| crystal | symmetry | functional | result |
|---|---|---|---|
| CaTaNb2O8 | Cmmm | DFT-r2SCAN | N(E_F) with SOC 0.03 per eV per atom; E_coh with spin-orbit coupling 6.77 eV/atom |
| La3Ir8In | R3m | DFT-r2SCAN | N(E_F) with SOC 0.95 per eV per atom |
| CaLaZnSn | F-43m | DFT-r2SCAN | N(E_F) with SOC 0.75 per eV per atom |
| TiTa3In2C2 | P3m1 | DFT-r2SCAN | N(E_F) with SOC 0.38 per eV per atom |
| Cd5TeS4 | R3m | r²SCAN+rVV10 | N(E_F) with SOC 0.004 per eV per atom |
| TaCuSi | Pnma | DFT-r2SCAN | N(E_F) with SOC 0.08 per eV per atom; E_coh with spin-orbit coupling 5.77 eV/atom |
| Ca2Ir2Zn3Sn | Cm | DFT-r2SCAN | N(E_F) with SOC 0.49 per eV per atom |
| ordered Ag2Te0.5Se0.5 | Amm2 | DFT-r2SCAN | N(E_F) with SOC 0.008 per eV per atom |
| Sc6IrGe2 | P-62m | DFT-r2SCAN | N(E_F) with SOC 0.68 per eV per atom |
| Mn5Sb | Cmmm | DFT-r2SCAN | N(E_F) with SOC 0.66 per eV per atom |
| BaCuSb2 | Cmcm | r²SCAN+rVV10 | N(E_F) with SOC 0.28 per eV per atom |
| MgIrP | Pnma | DFT-r2SCAN | N(E_F) with SOC 0.27 per eV per atom; E_coh with spin-orbit coupling 4.51 eV/atom |
| Ca5Au3 | I4/mcm | DFT-r2SCAN | N(E_F) with SOC 0.57 per eV per atom |
| Gd2ReB6 | Pbam | DFT-r2SCAN | N(E_F) with SOC 0.22 per eV per atom |
| Ti4Mo3Pt | Pmmm | DFT-r2SCAN | N(E_F) with SOC 1.00 per eV per atom |
| Au6Bi5 | Cmmm | DFT-r2SCAN | N(E_F) with SOC 0.44 per eV per atom |